Computed values

Q: What does r²SCAN+rVV10 give for Ga2Sn2O5 [Cccm]?
A: The net magnetic moment μ is 0.00 Bohr magnetons per atom.

Q: What does r²SCAN+U give for KLiPuBr5 [C2/c]?
A: The net magnetic moment μ is 0.62 Bohr magnetons per atom.

Task: estimate the DFT (PBEsol) result for SrTiNiAs2 [C2].
Answer: net magnetic moment μ 0.01 Bohr magnetons per atom

Q: What does r2SCAN meta-GGA give for RhPt6Cu [P4/mmm]?
A: The net magnetic moment μ is 0.30 Bohr magnetons per atom.

Q: What does r2SCAN meta-GGA give for GaCr4Se8 [F-43m]?
A: The net magnetic moment μ is 0.85 Bohr magnetons per atom.

Q: What does r²SCAN+U give for NaFeF6 [P42nm]?
A: The net magnetic moment μ is 0.38 Bohr magnetons per atom.

Task: estimate the r2SCAN meta-GGA result for UPt2Sn (11-20) [P6_3/mmc] (d_slab = 6.2 Å) (remark: doubtful).
Answer: net magnetic moment μ 0.39 Bohr magnetons per atom

Q: What does r²SCANh give for Mg3Sn2O7 [Cmc21]?
A: The net magnetic moment μ is 0.00 Bohr magnetons per atom.

Q: What does PBE+D3 give for B2 YIr [Pm-3m]?
A: The net magnetic moment μ is 0.00 Bohr magnetons per atom.

Q: What does r²SCAN+U give for CrPO4 [Pnma]?
A: The net magnetic moment μ is 0.00 Bohr magnetons per atom.

Task: estimate the r2SCAN meta-GGA result for Fe4NiPd3 [C2/m].
Answer: net magnetic moment μ 1.73 Bohr magnetons per atom

Task: estimate the r2SCAN meta-GGA result for Han purple (BaCuSi2O6) [I4/mmm].
Answer: net magnetic moment μ 0.00 Bohr magnetons per atom

Task: estimate the r2SCAN meta-GGA result for CaCo2Zn9 [I4_1/amd].
Answer: net magnetic moment μ 0.00 Bohr magnetons per atom

Task: estimate the r2SCAN meta-GGA result for Ca2HfZrO6 [P4_2/n].
Answer: net magnetic moment μ 0.00 Bohr magnetons per atom

Task: estimate the r²SCAN+rVV10 result for CeTeS [Pnma].
Answer: net magnetic moment μ 0.00 Bohr magnetons per atom

Q: What does r²SCAN+U+rVV10 give for GdMnCl6 [C2]?
A: The net magnetic moment μ is 0.38 Bohr magnetons per atom.

Q: What does r2SCAN meta-GGA give for LiCaTiTaO6 [P2_1]?
A: The net magnetic moment μ is 0.00 Bohr magnetons per atom.

Q: What does r2SCAN meta-GGA give for TaMn3Pt12 [P4/mmm]?
A: The net magnetic moment μ is 0.89 Bohr magnetons per atom.

Q: What does r2SCAN meta-GGA give for Ni7RhPt2 [P-1]?
A: The net magnetic moment μ is 0.67 Bohr magnetons per atom.

Task: estimate the r²SCAN+rVV10 result for Mg2ZnSeS2 [Cmc2_1].
Answer: net magnetic moment μ 0.00 Bohr magnetons per atom

Task: estimate the r²SCAN+U result for Mn2O(PO4)2 [Pnma].
Answer: net magnetic moment μ 0.00 Bohr magnetons per atom

Q: What does r²SCAN+rVV10 give for Ni4GaGe [Pmc2_1]?
A: The net magnetic moment μ is 0.00 Bohr magnetons per atom.

Task: estimate the r²SCAN+rVV10 result for La2CoSb3 [P6_3/mmc] (remark: the magnetic order is undecided).
Answer: net magnetic moment μ 0.04 Bohr magnetons per atom

Task: estimate the r²SCAN+rVV10 result for Ge3Se7 [Cc].
Answer: net magnetic moment μ 0.00 Bohr magnetons per atom